DFT results

## ordered Al0.5In0.5Sc (Cmcm)
PET-OMAD-S (machine-learned potential) results
remark: doubtful: it relaxed to a cell whose proportions differ from the given one's by over 8%
unit cell volume (16 atoms): 323.6 Å³
volume per atom: 20.23 Å³

## Mg3AsP (Cmme)
DFT-PBEsol results
unit cell volume (Z = 4): 447.3 Å³